First-principles data

## Sr3Fe2Se6O18 (R-3c), T = 600 K
r2SCAN+U results
lattice thermal conductivity (a): 1.4 W/(m K)
lattice thermal conductivity (b): 1.4 W/(m K)
lattice thermal conductivity (c): 1.2 W/(m K)

## ThH2S (Pmmn)
DFT (r2SCAN) results
volume: 14.3 Å³/atom